First-principles data

Q: What does DFT (r2SCAN) give for Ag₃MgF₆ (space group P2₁/c)?
A: The average Ag Bader charge is 0.95 e, the average Mg Bader charge is 1.79 e and the average F Bader charge is -0.77 e.